Simulation summary

With r2SCAN+rVV10, we obtain for a-La2O3–TiO2–ZrO2 (49.3 mol% La2O3, 31.3 mol% TiO2, 19.4 mol% ZrO2) (remark: a learned potential made the glass) a ρ of 5.848 g/cm3, an elastic modulus of 96.893 GPa, an average coordination number of the cations of 6.579, an average bond distance of 2.339 Å and a per-atom formation energy of -3.681 eV/atom.